Simulation summary

Compound  Symmetry  Case  Method  Remark  Result  lab value
Ti3IrAl2N  Fd-3m, no. 227  -  r²SCAN  -  cohesive energy per atom with spin-orbit coupling (SOC) 5.81 eV atom⁻¹  -
AgZn2InO4  I-42m, no. 121  uniaxial strain ∥ [110]: -2%  r2SCANh  -  theoretical band gap Eg 0.87 eV  -
BiMg30NiO32  Pmmm, no. 47  -  r2SCAN+U  -  formation energy -2.85 eV atom⁻¹  -
W80Mo20 metallic glass  -  -  r²SCAN  a learned potential made the glass; some cells are partly ordered  Kubo-Greenwood dc resistivity at T = 300 K 130 μΩ cm  -
SrYAuSe3  P21/m  -  HSE  -  theoretical band gap Eg 0.93 eV  -
LiYb2Cl5  C2/c, no. 15  -  r²SCAN  -  optical permittivity ε_opt 3.62; phonon contribution to the static permittivity 7.92; refraction index 1.90; optical birefringence 0.023; reflectivity below the band gap 0.097; electronic polarizability volume 19.4 Å³ per formula unit  -
InCr2V2Te8  Imm2, no. 44  -  r2SCAN+rVV10  -  μ0M 0.29 T; spin polarization at the Fermi level 68 %  -
K2IrCl4F2  C2/m, no. 12  -  HSE  -  theoretical Eg^dir 1.76 eV  -
Mg2InSn3  Cmmm, no. 65  -  r²SCAN  -  ε2 at 3 eV excluding the intraband (Drude) term 11; ε2 at 5 eV excluding the intraband (Drude) term 1.9  -
BaSrMgSbP  Cmc2_1, no. 36  -  r2SCAN+rVV10  -  average phonon frequency of the Ba atoms 81 cm^-1; average phonon frequency of the Sr atoms 115 cm^-1; average phonon frequency of the Mg atoms 219 cm^-1; average phonon frequency of the Sb atoms 103 cm^-1; average phonon frequency of the P atoms 209 cm^-1  -
K2Zn(NH2)4  P21/c  -  r²SCAN  -  Vzz(Zn) -2.24 ×10²¹ V/m²; ηQ(Zn) 0.48; absolute value of eQV_zz/h at the zinc nucleus 6.60 MHz; position of the highest-frequency peak in the zinc NQR spectrum 1.90 MHz  -
YSc2Sb3  I4/mmm, no. 139  -  r2SCAN+rVV10  -  elastic constant C11 120 GPa; elastic constant C12 63.8 GPa; elastic constant C13 22.4 GPa; elastic constant C33 165 GPa; elastic constant C44 27.7 GPa; elastic constant C66 70.5 GPa  -
Hf3Se  Cmcm, no. 63  -  r²SCAN  -  ε2 at 0.5 eV excluding the intraband (Drude) term 51; ε2 at 0.75 eV excluding the intraband (Drude) term 31; ε2 at 1 eV excluding the intraband (Drude) term 33; ε2 at 1.25 eV excluding the intraband (Drude) term 28; ε2 at 1.5 eV excluding the intraband (Drude) term 24; ε2 at 2 eV excluding the intraband (Drude) term 26  -
Sr2Au3In4Bi  P-4m2, no. 115  -  r²SCAN  -  absolute value of eQV_zz/h at the bismuth nucleus 373 MHz; position of the highest-frequency peak in the bismuth NQR spectrum 62.2 MHz  -
LiMgInF6  P4_2nm, no. 102  -  r²SCAN  -  Vzz(Li) -0.046 ×10²¹ V/m²; ηQ(Li) 0.31; absolute value of eQV_zz/h at the lithium nucleus 0.044 MHz; position of the highest-frequency peak in the lithium NQR spectrum 0.022 MHz; Vzz(Mg) 0.61 ×10²¹ V/m²; ηQ(Mg) 0.40  -
(010)-oriented TiCo2NiSi2 surface  P2_1/m, no. 11  t_film = 3.6 Å  r²SCAN  -  average nearest-neighbor distance 2.236 Å; film thickness (nucleus to nucleus) 2.046 Å; shortest interatomic distance 2.168 Å  -
Li5Br4Cl  P3m1  -  r2SCAN + SOC  -  valence-band spin splitting 0.00 meV; magnitude of the conduction-band spin splitting 0.00 meV  -
Zr2Ag  C2/m, no. 12  -  r²SCAN  -  unscreened Drude plasma energy 3.15 eV; minimum unscreened plasma energy over polarizations 2.70 eV; lowest plasmon energy ħω_pl 13.73 eV; −ε′/ε″ (633 nm) 0.01; percentage of solar radiation absorbed by an opaque slab 40 %; daylight transmission at 10 nm thickness 19 %  -
KCaRhH6  F-43m, no. 216  -  r²SCAN  -  elastic constant C11 73.7 GPa; elastic constant C12 21.9 GPa; elastic constant C44 19.5 GPa  -
Pr2NCl3  Ibam  -  r²SCAN  4f levels left out  energy above hull (E_hull) 0.0 meV/atom; density 4.59 g/cc  -
AgCd2GaSe4  I-42m  -  PET-OMat-S+D3(BJ) (machine-learned potential)  -  minimum optical phonon frequency ω_min at the Γ point (imaginary modes negative) 27.80 cm^-1  -
FeOsRhGe  F-43m  -  GGA-PBEsol  -  K0 251 GPa  -
Nd3Te4  I-43d  -  RPBE  -  unit-cell edge length a 9.647 Å  a = 9.43 Å (Th3P4 type)
AlSiCN  P3m1, no. 156  under biaxial strain of +2.4% in the (0001) plane  GGA-PBEsol  without LO-TO splitting  highest Γ-point phonon frequency 751 cm^-1  -